Q: What does GGA-PBEsol give for La₂O₂Se [P3̄m1] (+0.75% uniaxial strain along [0001])?
A: The mean transverse strain is -0.215 %.

Task: estimate the GGA-PBEsol result for InGaAlP₃ [P3m1] (+2.4% uniaxial strain along [0001]).
Answer: mean transverse strain -0.506 %

Task: estimate the GGA-PBEsol result for GeSiC2 [P-4m2] (-0.5% uniaxial strain along [001]).
Answer: mean transverse strain 0.132 %

Q: What does GGA-PBEsol give for hexagonal ReB2 [P63/mmc] (-1% uniaxial strain along [0001])?
A: The mean transverse strain is 0.149 %.

Q: What does GGA-PBEsol give for anatase-type ZrO₂ (-2.25% uniaxial strain along [001])?
A: The mean transverse strain is 0.725 %.

Task: estimate the GGA-PBEsol result for gamma-CuTi-type ZrAg (+1.2% uniaxial strain along [110]).
Answer: mean transverse strain -0.347 %

Q: What does GGA-PBEsol give for B₂AsSb [R3m] (-3% uniaxial strain along [0001])?
A: The mean transverse strain is 0.438 %.

Task: estimate the r²SCAN result for Ta3AlC2 [P63/mmc] (+2% uniaxial strain along [0001]).
Answer: mean transverse strain -0.430 %

Task: estimate the GGA-PBEsol result for hexagonal La₂O₃ (+0.5% uniaxial strain along [11-20]).
Answer: mean transverse strain -0.211 %

Task: estimate the GGA-PBEsol result for ordered Ga₀.₅Al₀.₅As [P3m1] (+3.6% uniaxial strain along [0001]).
Answer: mean transverse strain -0.625 %

Task: estimate the GGA-PBEsol result for LaAl2Ge2 [P-3m1] (-1% uniaxial strain along [0001]).
Answer: mean transverse strain 0.357 %

Q: What does GGA-PBEsol give for MnFeCo [P3m1] (+0.8% uniaxial strain along [11-20])?
A: The mean transverse strain is -0.151 %.

Q: What does GGA-PBEsol give for GaBP₂ [R3m] (+1.5% uniaxial strain along [11-20])?
A: The mean transverse strain is -0.273 %.

Task: estimate the GGA-PBEsol result for ordered Sc₀.₅In₀.₅N [P4̄m2] (-1.2% uniaxial strain along [001]).
Answer: mean transverse strain 0.481 %